Calculated properties

Q: What does r2SCAN meta-GGA give for orthorhombic Zr₂NiRh (Amm2, No. 38)?
A: The ε_1 at 633 nm is -0.37 and the imaginary part of the dielectric constant at a wavelength of 633 nm is 22.

Q: What does r2SCAN meta-GGA give for orthorhombic Co₅RuGa₆ (Cmmm, No. 65)?
A: The 3d orbital population per Co atom (occupied states) is 8.0, the centre of gravity of the occupied Co 3d states with respect to the Fermi energy is -1.76 eV, the 4d orbital population per Ru atom (occupied states) is 7.6, the centre of gravity of the occupied Ru 4d states with respect to the Fermi energy is -2.67 eV, the 4s orbital population per Ga atom (occupied states) is 1.0 and the centre of gravity of the occupied Ga 4s states with respect to the Fermi energy is -7.84 eV.

Task: estimate the r2SCANh result for ilmenite nickel titanium oxide (R-3, No. 148).
Answer: calculated electronic band gap 3.8 eV

Task: estimate the r2SCAN meta-GGA result for YZrCo2Al (Imm2).
Answer: stiffness coefficient c11 165 GPa, stiffness coefficient c12 74.6 GPa, stiffness coefficient c13 94.6 GPa, stiffness coefficient c22 200 GPa, stiffness coefficient c23 60.2 GPa and stiffness coefficient c33 146 GPa

Task: estimate the r2SCAN+rVV10 result for CdBiSb (P3m1).
Answer: worst-axis ρ_0λ 15.0 ×10⁻¹⁶ Ω m²

Task: estimate the r2SCAN meta-GGA result for orthorhombic V₂Rh₃ (Immm, No. 71).
Answer: E_f -0.4 eV/atom

Q: What does r2SCAN+rVV10 give for K8HBr3Cl4 (R-3m)?
A: The magnitude of C_Q(Br) is 9.28 MHz and the highest-frequency Br NQR line is 4.65 MHz.

Task: estimate the r2SCAN+U result for the (010) surface of pyroxene CaMnGe₂O₆.
Answer: surface formation energy 0.9 J m-2